Computed values

r2SCAN+rVV10 gives intermetallic La2Rh (P-3m1) a formation energy from the elements of -0.52 eV/atom.
DFT (r2SCAN) gives a random substitutional alloy of YMn0.25Mo0.75B4 (Pbam) a formation energy from the elements of -0.65 eV/atom.
r2SCAN+SOC predicts that intermetallic Hf2Au8Zn (Immm) (remark: doubtful: it includes the strain energy of another functional's geometry) has a formation energy from the elements of -0.39 eV/atom.
DFT (r2SCAN) gives CePdCuGe2 (I-4m2) a formation energy from the elements of -0.70 eV/atom.
MACE-MPA-0 (machine-learned potential) gives C2H6Mg (P2_1/c) (remark: doubtful: it includes the strain energy of another functional's geometry) a formation energy from the elements of -0.15 eV/atom.
DFT (r2SCAN) gives Ni2MnS3 (P63/mmc) a formation energy from the elements of -0.67 eV/atom.
DFT (r2SCAN) gives Zr2TeS (Pmc21) a formation energy from the elements of -1.28 eV/atom.
hybrid DFT (HSE06) predicts that iron ruthenium phosphide (FeRu3P4) (C2) has a formation energy from the elements of -0.30 eV/atom.
DFT (r2SCAN) predicts that Pd2CuAu3 (Cmmm) has a formation energy from the elements of -0.10 eV/atom.
r2SCAN+D4 predicts that Au2Hg (Cmcm) has a formation energy from the elements of 0.03 eV/atom.
DFT (r2SCAN) gives intermetallic La8Co2Ir (C2/m) a formation energy from the elements of -0.15 eV/atom.
r2SCAN+rVV10 gives rubidium calcium cadmium chloride (Rb2CaCdCl6) (Fm-3m) a formation energy from the elements of -2.21 eV/atom.
DFT (r2SCAN) predicts that intermetallic Sm2Ru5Ga9 (I4/mmm) has a formation energy from the elements of -0.56 eV/atom.
SevenNet-l3i5 (machine-learned potential) gives InC4O2F2 (P-1) (remark: doubtful: it includes the strain energy of another functional's geometry) a formation energy from the elements of -0.86 eV/atom.
DFT (r2SCAN) gives Ni3RhZn (P21/m) a formation energy from the elements of -0.08 eV/atom.
Experimentally, Cu2GeS3 (Cc) has a formation enthalpy of -213.7 kJ/mol (298 K, EMF). vdW-DF-C09 predicts that Cu2GeS3 (Cm) (Cm order) (remark: doubtful: it includes the strain energy of another functional's geometry) has a formation energy from the elements of -0.40 eV/atom.
DFT (r2SCAN) predicts that intermetallic MgIn4 (P4/mmm) has a formation energy from the elements of -0.05 eV/atom.
DFT (r2SCAN) predicts that titanium indium nitride (Ti2In2N) (R-3m) has a formation energy from the elements of -0.94 eV/atom.
DFT (r2SCAN) gives intermetallic Mg5Au2In4 (Pbam) a formation energy from the elements of -0.32 eV/atom.
r2SCAN+SOC gives TiPd2Sb (P4/mmm) a formation energy from the elements of -0.52 eV/atom.
DFT (PBEsol) gives LiSiNO (R3m) a formation energy from the elements of -1.87 eV/atom.
DFT (r2SCAN) predicts that a random substitutional alloy of Bi2O2Te0.625Se0.375 (I4/mmm) (remark: The cell didn't keep the structure that is given, since the atoms of one kind of site moved 0.09 Å together, so its values are those of a distorted form) has a formation energy from the elements of -0.98 eV/atom.
DFT-LDA gives intermetallic CaAgZn2 (R3m) a formation energy from the elements of -0.18 eV/atom.
DFT-LDA gives Cu2AlGaI8 (C2) (remark: doubtful: it includes the strain energy of another functional's geometry) a formation energy from the elements of -0.72 eV/atom.